Calculated properties

- CoMgSb (P4/nmm): r2SCAN meta-GGA N(EF) 0.44 per eV per atom
- B2GeNb4P (P-6m2): r2SCAN meta-GGA N(EF) 0.39 per eV per atom
- Ag4Ga8La (I4/mmm): r2SCAN meta-GGA N(EF) 0.31 per eV per atom
- ordered Sr1.5Ca0.5Pt (C2/m): r2SCAN meta-GGA N(EF) 0.33 per eV per atom
- LaNiPRhSn (P4/nmm): r2SCAN meta-GGA N(EF) 0.58 per eV per atom
- Ge2TeSe (Pm): r2SCAN+rVV10 N(EF) 0.003 per eV per atom
- Ca4PuTe5 (I4/mmm): r2SCAN+rVV10 N(EF) 0.17 per eV per atom
- PdPtY2 (Pmc2_1): r2SCAN meta-GGA N(EF) 0.62 per eV per atom
- BiCa5Ir2 (I4/mcm): r2SCAN meta-GGA N(EF) 0.40 per eV per atom
- Au2RuY8 (C2/m): r2SCAN meta-GGA N(EF) 0.64 per eV per atom
- Al3RhZn (P2_1/c): r2SCAN meta-GGA N(EF) 0.022 per eV per atom
- CrCu2F9Tl3 (C2/m): r2SCAN+U N(EF) 0.082 per eV per atom
- CoPd3Ti4 (P4/mmm): r2SCAN meta-GGA N(EF) 0.85 per eV per atom
- Ge6InSe8 (R-3): r2SCAN+rVV10 N(EF) 0.38 per eV per atom
- Al11MgRu (C2/m): r2SCAN meta-GGA N(EF) 0.42 per eV per atom
- As2MgNi2 (C2/m): r2SCAN meta-GGA N(EF) 0.42 per eV per atom
- InPdTm (P-62m): r2SCAN meta-GGA N(EF) 0.68 per eV per atom
- Cd2F9NaRb3 (P-3m1): r2SCAN meta-GGA N(EF) 0.21 per eV per atom
- La2Pt5Zn5 (Pmmm): r2SCAN meta-GGA N(EF) 0.42 per eV per atom
- Ag5Mg2Pd (Pbam): r2SCAN meta-GGA N(EF) 0.31 per eV per atom
- Ag2Al2Zn (C2/c): r2SCAN meta-GGA N(EF) 0.22 per eV per atom
- Au5SbZn (P4/mmm): r2SCAN meta-GGA N(EF) 0.36 per eV per atom
- Ga3Mg2Mn (Cmcm): r2SCAN meta-GGA N(EF) 0.32 per eV per atom
- Mg5Pt4Zn4 (I4/m): r2SCAN meta-GGA N(EF) 0.27 per eV per atom
- LaY11 (P6/mmm): r2SCAN meta-GGA N(EF) 1.08 per eV per atom
- Heusler InPd2Ti: r2SCAN meta-GGA N(EF) 0.84 per eV per atom
- Ca2CoO4 (Immm): r2SCAN+U N(EF) 0.24 per eV per atom
- F5FrHg (Imma): r2SCAN meta-GGA N(EF) 0.42 per eV per atom
- MoO6V2 (P4_2/mnm): r2SCAN+U N(EF) 0.17 per eV per atom
- IrRhSiZn (F-43m): r2SCAN meta-GGA N(EF) 0.40 per eV per atom
- NbW8 (I4/mmm): r2SCAN meta-GGA N(EF) 0.35 per eV per atom
- LaNiRhSi2 (I-4m2): r2SCAN meta-GGA N(EF) 0.55 per eV per atom